When Ca2Rh4InSn3 (P-4m2, no. 115) is calculated with r2SCAN, the NN Rh–Sn separation is 2.57 Å, the NN Rh–In separation is 2.66 Å and the NN Ca–Sn separation is 3.37 Å. We ran r2SCAN+rVV10 on Sr3Ag2Bi4 (C2/m, no. 12) and found that its NN Ag–Bi separation is 2.90 Å, its NN Sr–Ag separation is 3.30 Å and its NN Sr–Bi separation is 3.41 Å.